Calculated properties

Compound  Symmetry  Theory  Result
Ti₁₂Mn₁₂C₅  F4̄3m  DFT (r2SCAN)  density 5.57 g/cm³; cohesive energy 4.96 eV/atom; states at Fermi level 0.78 per eV per atom
Nd₂Pt₃P  Fmmm  Meep, on r²SCAN  wire grid's extinction ratio at 365 nm 25.2 dB; wire grid's transmittance at 365 nm 65 %
MgV5O12  P1  r²SCAN+U  nearest neighbours (V–O) 1.63 Å; nearest neighbours (Mg–O) 2.03 Å
Y₂ReO₅  I4/m  DFT (r2SCAN)  density 7.04 g/cm³; energy above competing phases 13 meV/atom; cohesive energy 6.82 eV/atom
CaPt2Al5  Immm  DFT (r2SCAN)  plasma frequency 5.05 eV; rms Fermi velocity 8.22 ×10⁵ m/s; resistivity times mean free path 16.9 ×10⁻¹⁶ Ω m²; lowest plasma frequency 4.69 eV; highest plasma frequency 5.58 eV; resistivity times mean free path along best axis 13.6 ×10⁻¹⁶ Ω m²
Pt3In on In2AsP(001)  -  DFT (r2SCAN)  interface energy 0.14 J/m²
Cu₂Ag₆In  Immm  hybrid DFT (HSE06)  density of states within about 0.2 eV of the Fermi level 0.234 states/eV per atom
La2MnFeO6  P-1  r²SCAN+U  nearest neighbours (Mn–O) 1.91 Å; nearest neighbours (Fe–O) 2.02 Å; nearest neighbours (La–O) 2.41 Å